[DFT-r2SCAN] MgO4SnZn [P4122, no. 91]: formation energy from the elements = -2.14 eV per atom
[r2SCAN+SOC] CuGaSe2 [P3m1, no. 156] (remark: The undoped crystal's own electrons and holes change the coefficient by 10 μV/K or more up to 10²⁰ per cm³ at 300 K, up to 10²¹ at 600 K and up to 10²¹ at 900 K, and the second set's often at heavier doping and lower temperature too. Those values, of which some even have their sign reversed, hang on the overlap, and on giving electrons and holes the same relaxation time. r2SCAN can close a real gap. HSE06 gives these bands no gap): n_i(300 K) = 1.4e+20 cm⁻³, n_i(600 K) = 2.3e+20 cm⁻³, n_i(900 K) = 3.3e+20 cm⁻³
[r2SCAN+rVV10] Pm-3m PbTiO3(110) on Pbca PdSe2(001): work of separation (WoS) = 0.471 J m⁻², smallest cross-interface atomic separation = 2.83 angstrom, potential step due to the interface dipole = 0.443 eV
[r2SCAN+rVV10 with HSE06 band edges] WSeS [P-3m1], N on S's site, in the growth that favours it most: formation energy (E_F = E_g/2) = 1.13 eV
[DFT-PBEsol] PdPtZn4, film with its surfaces parallel to the (100) planes, ~8 Å thick, indexed on the ordered crystal's axes, outermost Zn replaced by Cd: electron work function = 3.77 eV
[r2SCAN+rVV10] C22H12S2 [P1, no. 1]: 2p orbital population per C atom (occupied states) = 3.0, 1s orbital population per H atom (occupied states) = 0.7, VBM-referenced center of mass of the occupied H 1s partial DOS = -6.77 eV, 3p orbital population per S atom (occupied states) = 3.9, VBM-referenced center of mass of the occupied S 3p partial DOS = -4.46 eV
[r2SCAN+rVV10] I-42d MgGeAs2 (001)/F-43m CdS (100) stack: interfacial separation energy per unit area = 2.09 J m⁻², min. cross-interface atomic distance = 2.36 angstrom
[DFT-r2SCAN] O6ScY3 [R-3, no. 148], absolute temperature 600 K: third- to second-order force ratio F_3/F_2 in percent at classical thermal displacements = 19, four-phonon share of heat-carrying phonon scattering in per cent = 4, percentage of lattice thermal conductivity from wave-like tunnelling = 12
[HSE06+SOC] SrSn4Te5 [Immm]: σ_a/τ (undoped, 300 K) = 9.2e-05 ×10¹⁸ per Ω m s, σ_a/τ (undoped, 600 K) = 0.032 ×10¹⁸ per Ω m s, σ_a/τ (undoped, 900 K) = 0.34 ×10¹⁸ per Ω m s, b-axis electrical conductivity per relaxation time σ/τ of the undoped material at room temperature = 0.00014 ×10¹⁸ per Ω m s, b-axis electrical conductivity per relaxation time σ/τ of the undoped material at 600 K = 0.054 ×10¹⁸ per Ω m s, b-axis electrical conductivity per relaxation time σ/τ of the undoped material at 900 K = 0.63 ×10¹⁸ per Ω m s
[DFT-r2SCAN] CuAl7 [P4/mmm], Co substituting for Cu, 1 in 4 (remark: doubtful): substitution energy E_sub = -0.43 eV
[PET-OMat-S+D3(BJ) (machine-learned potential)] SSeSi [C2/m, no. 12]: mean atomic volume = 25.5 Å3/atom
[DFT-r2SCAN] orthorhombic Dy2O5Ti: electron density-of-states effective mass = 5.0 m0, conduction-band effective DOS at room temperature = 2.8e+20 cm⁻³, gap to the next-higher conduction band = 0.00 eV, hole effective mass = 2.1 m0, m_dh* = 6.7 m0, VB effective density of states at room temperature = 4.4e+20 cm⁻³